First-principles data

r²SCAN run on La3U2Tc4 in C2/m, monoclinic finished: occupation n_5d per La atom = 2.1, La 5d-band center vs. EF (occupied states) = -1.49 eV, occupation n_4f per La atom = 0.1, La 4f-band center vs. EF (occupied states) = -1.35 eV, occupation n_6d per U atom = 3.2, U 6d-band center vs. EF (occupied states) = -2.51 eV